According to DFT (r2SCAN), CuGa3As2Se2 in P-4m2 has a mean vibrational frequency of 168 cm-1, a Debye temperature θD from the average phonon frequency of 322 K, a widest phononic band gap of 0 cm-1, a zero-point energy (ZPE) of 31.2 meV/atom and a gravimetric heat capacity at constant volume (298 K) of 0.323 J g⁻¹ K⁻¹. At the r²SCAN+rVV10 level, InAlAs2 in R3m shows a centroid of the In-projected phonon DOS of 128 cm-1, a centroid of the Al-projected phonon DOS of 286 cm-1 and a centroid of the As-projected phonon DOS of 175 cm-1. At the DFT (r2SCAN) level, AlTi₂N MAX phase shows a centroid of the Ti-projected phonon DOS of 285 cm-1, a centroid of the Al-projected phonon DOS of 254 cm-1 and a centroid of the N-projected phonon DOS of 554 cm-1. According to DFT (r2SCAN), Pd₂YO₄ in No. 88 has a mean vibrational frequency of 347 cm-1, a Debye temperature θD from the average phonon frequency of 666 K, a widest phononic band gap of 36 cm-1, a zero-point energy (ZPE) of 64.6 meV/atom and a gravimetric heat capacity at constant volume (298 K) of 0.369 J g⁻¹ K⁻¹. At the r²SCAN+rVV10 level, W₂Te₃Se in No. 6 shows a mean vibrational frequency of 148 cm-1, a Debye temperature θD from the average phonon frequency of 283 K, a widest phononic band gap of 17 cm-1, a zero-point energy (ZPE) of 27.5 meV/atom and a gravimetric heat capacity at constant volume (298 K) of 0.172 J g⁻¹ K⁻¹.